First-principles data

Ca2NbN3 (C2/c) by HSE06 => unit cell volume (24 atoms) 366.8 Å³, volume per atom 15.28 Å³
Li$_{4}$CdN$_{2}$ (R-3m) by PET-OMAD-S (machine-learned potential) => unit cell volume (hexagonal axes) 227.8 Å³, number of formula units Z 3
Ti3Ni2Si3Ge (Cm) by HSE06 => unit cell volume 245.8 Å³, number of atoms in the cell 18, volume per atom 13.65 Å³
NiSbSe$_{4}$ (C2/m) by rVV10 => unit cell volume (12 atoms) 279.7 Å³, volume per atom 23.31 Å³
Li$_{3}$MgSi$_{4}$ (P4$_{1}$) by r2SCAN => unit cell volume 511.0 Å³, number of atoms in the cell 32
WAl (Cmmm) by PBEsol => unit cell volume 60.31 Å³, number of atoms in the cell 4, volume per atom 15.08 Å³
SrMg$_{2}$AlN$_{3}$ (Pbca) by r2SCAN => unit cell volume 735.8 Å³, number of formula units Z 8
LiCu5HfWTe8 (Imm2) by HSE06 => unit cell volume 907.2 Å³, number of formula units Z 2
K$_{2}$Nb$_{2}$MoSi$_{6}$N$_{12}$ (P-62m) by r2SCAN => unit cell volume (Z = 1) 265.4 Å³, volume per atom 11.54 Å³
BaMg$_{3}$Te$_{4}$ (P6$_{3}$/mmc) by BEEF-vdW => unit cell volume 493.4 Å³, number of atoms in the cell 16
Li$_{2}$CdSiS$_{2}$Te$_{2}$ (Fmm2) by r2SCAN => unit cell volume (32 atoms) 807.4 Å³, volume per atom 25.23 Å³
HgMgSeTe (Pmm2) by PBEsol => unit cell volume 122.4 Å³, number of formula units Z 1